According to r2SCAN+U, the (10-1) surface of BaMnFeF7 (space group P21/c) has an E_surf of 0.49 J m-2.
According to r2SCAN, Mg2O(SO4) (space group C2/m) has a me* along b of 0.49 m₀, an electron effective mass along a direction 6° from [100] of 0.51 m₀ and an effective electron mass at 6° to the ab-plane normal of 0.54 m₀.
At the r2SCAN level, the iron antimonide Fe4Sb3 (space group C2/m) shows a shortest Fe–Fe bond length of 2.41 Å and a closest Fe–Sb contact distance of 2.60 Å.
At the r2SCAN+rVV10 level, Fd-3m YNi2(111) on Im-3m W(111), fit 2 shows a work of separation W_sep of 4.04 J m-2, a shortest film–substrate distance of 2.42 Å and a contact potential difference of -0.958 eV.